## Dy3O4Br in Cmcm
DFT-r2SCAN results
remark: 4f levels left out
formation energy relative to the convex hull: 0.0 meV atom⁻¹
ρ_calc: 7.62 g/cc

## TlSi3BO8 in P-1
DFT-r2SCAN results
formation energy relative to the convex hull: 5 meV atom⁻¹
cohesive energy of the solid: 6.17 eV per atom
ρ_calc: 4.26 g/cc
formation enthalpy with spin-orbit coupling: -2.689 eV per atom

## Ti3GeO7 in P21/m
DFT-r2SCAN results
formation energy relative to the convex hull: 79 meV atom⁻¹
cohesive energy of the solid: 6.33 eV per atom
ρ_calc: 4.21 g/cc

## Al2CaSe4 in Cccm
r2SCAN+rVV10 results
formation energy relative to the convex hull: 6 meV atom⁻¹
cohesive energy of the solid: 4.32 eV per atom
ρ_calc: 3.90 g/cc

## In2GaNpBr6 in R3
r2SCAN+rVV10 results
formation energy relative to the convex hull: 106 meV atom⁻¹
cohesive energy of the solid: 3.32 eV per atom
ρ_calc: 4.77 g/cc
formation enthalpy with spin-orbit coupling: -1.079 eV per atom

## CsTlSe in P4/nmm
r2SCAN+rVV10 results
formation energy relative to the convex hull: 76 meV atom⁻¹
cohesive energy of the solid: 2.81 eV per atom
ρ_calc: 6.14 g/cc
formation enthalpy with spin-orbit coupling: -0.838 eV per atom

## Zn3Sb4O6F6 in I-43m
DFT-r2SCAN results
formation energy relative to the convex hull: 0.0 meV atom⁻¹
cohesive energy of the solid: 3.92 eV per atom
ρ_calc: 5.45 g/cc
formation enthalpy with spin-orbit coupling: -1.971 eV per atom

## NaNiF4 in P21/c
r2SCAN+U results
formation energy relative to the convex hull: 14 meV atom⁻¹
ρ_calc: 3.66 g/cc

## Fe3BO6 in Pnma
r2SCAN+U results
formation energy relative to the convex hull: 3 meV atom⁻¹
ρ_calc: 4.74 g/cc

## YNb2O5N in P1
DFT-r2SCAN results
formation energy relative to the convex hull: 65 meV atom⁻¹
cohesive energy of the solid: 6.90 eV per atom
ρ_calc: 5.55 g/cc

## NpYCl6 in C2
r2SCAN+rVV10 results
formation energy relative to the convex hull: 88 meV atom⁻¹
cohesive energy of the solid: 4.67 eV per atom
ρ_calc: 3.58 g/cc
formation enthalpy with spin-orbit coupling: -2.498 eV per atom

## Rb2Ag2ThTe4 in C2/m
r2SCAN+rVV10 results
formation energy relative to the convex hull: 0.0 meV atom⁻¹
cohesive energy of the solid: 3.76 eV per atom
ρ_calc: 6.16 g/cc
formation enthalpy with spin-orbit coupling: -1.051 eV per atom